DFT results

With r²SCAN+U, we obtain for Tl₂NpW₃O₁₂ (R3̄m, #166) a formation energy relative to the convex hull of 48 meV/atom and a ρ_calc of 7.77 g/cm³.
Calculations on the Sc₄TeSe(101̄) surface (P2₁/m, #11) (Te termination above Sc) with DFT (r2SCAN) yield a surface relaxation Δz of the outer Te atoms (relative to the slab center, outward positive) of 0.06 Å.
Calculations on BiGaSe (P3m1) with r²SCAN+rVV10 yield a 11 component of the elastic stiffness tensor in Voigt notation of 93.1 GPa, a 12 component of the elastic stiffness tensor in Voigt notation of 37.1 GPa, a 13 component of the elastic stiffness tensor in Voigt notation of 3.8 GPa, a 33 component of the elastic stiffness tensor in Voigt notation of 43.8 GPa, a 44 component of the elastic stiffness tensor in Voigt notation of 4.5 GPa and a 14 component of the elastic stiffness tensor in Voigt notation of 0.2 GPa.
Calculations on holes in La₃SbN₂ (Pmmn, #59) with r²SCAN+SOC (remark: The undoped crystal's own electrons and holes change the coefficient by 10 μV/K or more up to 10¹⁸ per cm³ at 300 K, up to 10¹⁹ at 600 K and up to 10²⁰ at 900 K, and the second set's often at heavier doping and lower temperature too. Those values hang on the gap, and on giving electrons and holes the same relaxation time. r2SCAN usually makes a gap too narrow. HSE06 gives these bands a gap of 0.25 eV) yield a largest ratio of power factor to scattering time at 300 K of 6.7 ×10¹⁰ W/(m K² s), a largest ratio of power factor to scattering time at 600 K of 16 ×10¹⁰ W/(m K² s) and a largest ratio of power factor to scattering time at 900 K of 22 ×10¹⁰ W/(m K² s).
With DFT (r2SCAN), we obtain for hafnium titanate (HfTiO₄) (P1̄, #2) a 45 component of the elastic stiffness tensor in Voigt notation of -17.6 GPa, a 46 component of the elastic stiffness tensor in Voigt notation of 28.4 GPa and a 56 component of the elastic stiffness tensor in Voigt notation of 6.9 GPa.
With r²SCAN+rVV10, we obtain for a cubic ZnS(110)/zircon-type HfSiO₄(101) stack an interface separation energy of 0.980 J/m², a closest atomic contact across the interface of 2.02 Å and an interface dipole of 1.73 eV.
Calculations on CsNaZnS2 (I-4m2) with DFT (r2SCAN) yield a lowest optical-branch frequency at the BZ center (negative for an imaginary mode) of 51.79 cm⁻¹, a ⟨ε∞⟩ of 4.235, a directionally averaged long-wavelength refractive index of 2.058 and an extraordinary minus ordinary refractive index of -0.148.
With HSE12, we obtain for a (101̄0)-oriented surface of cesium dibromoiodide (CsIBr₂) (R3̄m, #166) (7.4 Å film) a surface ionisation energy of 6.90 eV.
Calculations on Sr₂Sn₃Ge (Imm2, #44) with DFT (r2SCAN) yield a mean Bader basin volume V_Bader of Sr of 21.8 Å³, a mean Bader basin volume V_Bader of Sn of 37.8 Å³ and a mean Bader basin volume V_Bader of Ge of 32.7 Å³.
With r²SCAN+D4, we obtain for C₂H₈N₂ (P2₁/c, #14) (remark: doubtful) a harmonic average of the effective mass of holes over crystal directions of 1.517 mₑ.
Calculations on LiBa₂CuAs₂ (P6̄m2, #187) with r²SCAN+SOC yield a valence-band spin splitting of 0.00 meV and a spin-splitting energy ΔE (CB) of 0.00 meV.
With DFT (r2SCAN), we obtain for Ti3VC2 (Imma) a D(EF) of 0.49 per eV per atom.